Simulation summary

compound & space group & system & theory & result \\
\hline
ZrSn2O6 & Pnnm & temperature: 300 & r²SCAN & lattice thermal conductivity along the most conductive direction at 300 K (BTE, r2SCAN) 37.51 W/(m·K); r2SCAN-BTE orientationally averaged lattice thermal conductivity at 300 K in the isotopically pure limit 27.64 W/(m·K); relative weight of four-phonon processes in the scattering of heat-conducting phonons at 300 K (r2SCAN Boltzmann transport) 4.0 %; phonon mean free path at 50% cumulative lattice thermal conductivity at 300 K (BTE, r2SCAN) 69.6 nm; r2SCAN phonon thermal conductivity in the a direction at 300 K from Boltzmann transport theory 19.44 W/(m·K); κ_L along b at 300 K (r2SCAN, phonon BTE) 23.48 W/(m·K) \\
K2Zn3Sn2Sb6 & I-43m & temperature: 300 & r²SCAN & lattice thermal conductivity along the most conductive direction at 300 K (BTE, r2SCAN) 0.87 W/(m·K); relative weight of four-phonon processes in the scattering of heat-conducting phonons at 300 K (r2SCAN Boltzmann transport) 13.2 %; phonon mean free path at 50% cumulative lattice thermal conductivity at 300 K (BTE, r2SCAN) 34.4 nm; r2SCAN phonon thermal conductivity in the a direction at 300 K from Boltzmann transport theory 0.87 W/(m·K); κ_L along b at 300 K (r2SCAN, phonon BTE) 0.87 W/(m·K); c-axis lattice thermal conductivity at 300 K from the Boltzmann transport equation with r2SCAN 0.87 W/(m·K) \\
germanium arsenide & Pbam & temperature: 300 & r²SCAN & lattice thermal conductivity along the most conductive direction at 300 K (BTE, r2SCAN) 33.45 W/(m·K); r2SCAN-BTE orientationally averaged lattice thermal conductivity at 300 K in the isotopically pure limit 16.25 W/(m·K); relative weight of four-phonon processes in the scattering of heat-conducting phonons at 300 K (r2SCAN Boltzmann transport) 7.6 %; phonon mean free path at 50% cumulative lattice thermal conductivity at 300 K (BTE, r2SCAN) 165.3 nm; r2SCAN phonon thermal conductivity in the a direction at 300 K from Boltzmann transport theory 4.21 W/(m·K); κ_L along b at 300 K (r2SCAN, phonon BTE) 8.73 W/(m·K) \\
monocalcium aluminate & P2_1/m & - & r²SCAN & lattice thermal conductivity along the most conductive direction at 300 K (BTE, r2SCAN) 21.60 W/(m·K); κ_L(isotopically pure)/κ_L(natural) − 1 (r2SCAN, 300 K) 0.84 % \\
Zn4TeS3 & R3m & - & r²SCAN+rVV10 & lattice thermal conductivity along the most conductive direction at 300 K (BTE, r2SCAN) 12.79 W/(m·K) \\
chalcopyrite silver gallium telluride & - & - & r²SCAN+rVV10 & lattice thermal conductivity along the most conductive direction at 300 K (BTE, r2SCAN) 1.58 W/(m·K) \\
LiZnGaGeP2S2 & P-42_1m & temperature: 300 & r²SCAN & lattice thermal conductivity along the most conductive direction at 300 K (BTE, r2SCAN) 20.53 W/(m·K); r2SCAN-BTE orientationally averaged lattice thermal conductivity at 300 K in the isotopically pure limit 16.62 W/(m·K); relative weight of four-phonon processes in the scattering of heat-conducting phonons at 300 K (r2SCAN Boltzmann transport) 9.4 %; phonon mean free path at 50% cumulative lattice thermal conductivity at 300 K (BTE, r2SCAN) 170.2 nm; r2SCAN phonon thermal conductivity in the a direction at 300 K from Boltzmann transport theory 20.53 W/(m·K); κ_L along b at 300 K (r2SCAN, phonon BTE) 20.53 W/(m·K) \\